Ba2ZnSeO6 (Fm-3m) | vdW-DF3-opt1 | lowest zone-centre optic mode frequency (negative when imaginary): 134.4 cm-1